Cs2KRbAgAuP2 [P1] by hybrid DFT (HSE06) (remark: doubtful: it includes the strain energy of another functional's geometry) -> energy of mixing from Cs2KRbAu2P2 and Cs2KRbAg2P2 in the Pm structure 0.841 meV/atom